{"compound": "In2Ga2P2SbAs", "space_group": "P2", "method": "MACE-MPA-0 (machine-learned potential)", "compression modulus [GPa]": 59}
{"compound": "In3Se (indium selenide)", "space_group": "R-3m", "method": "r²SCAN+rVV10", "compression modulus [GPa]": 42}
{"compound": "Ta2CrB2 (tantalum chromium boride)", "space_group": "P4/mbm", "method": "DFT-PBEsol", "compression modulus [GPa]": 298}
{"compound": "MgBe2Te3 (magnesium beryllium telluride)", "space_group": "Cmc2_1", "method": "DFT-r2SCAN", "compression modulus [GPa]": 51}